Calculated properties

ThZrCu4Sn2(11-20) slab (P-6m2) by PET-MAD, on a structure that it relaxed and DFT didn't -> C adsorption energy from a machine-learned potential (structure relaxed with the same potential) 1.24 eV